First-principles data

CaPd3P2 in C2/m by r²SCAN -> ρλ figure of merit along the worst transport axis 39.7 ×10⁻¹⁶ Ω m²
Ir$_{2}$Sc$_{3}$Zn in P4/mmm by r²SCAN -> ρλ figure of merit along the worst transport axis 25.2 ×10⁻¹⁶ Ω m²